formula  symmetry  theory  result
Zn2BeSe3  Imm2  r2SCAN+rVV10  volume of the conventional unit cell 246.0 Å³; number of atoms in the cell 12
Ge4Se9  Pca21  HSE06+D3  unit-cell volume (Z = 4) 1425 Å³; volume per atom 27.41 Å³
Sn3PtS4Se2Te2  P1  DFT (LDA)  unit cell volume (Z = 1) 280.9 Å³
SrCaCu2  R3m  r2SCAN+rVV10  cell volume V (hexagonal axes) 339.5 Å³; number of formula units Z 3